DFT-r2SCAN predicts that AgS (P6$_3$/mmc) has a nearest-neighbour S–S distance of 2.06 Å and a nearest-neighbour bond length d(Ag–S) of 2.41 Å.
r²SCAN+U predicts that Ba$_3$CoRu$_2$O$_9$ (P$\bar{3}$m1) (at 300 K) has an a-axis phonon thermal conductivity κ$_{ph}$ of 6.5 W m⁻¹ K⁻¹, a lattice thermal conductivity along [010] of 6.5 W m⁻¹ K⁻¹ and a c-axis lattice thermal conductivity of 5.9 W m⁻¹ K⁻¹.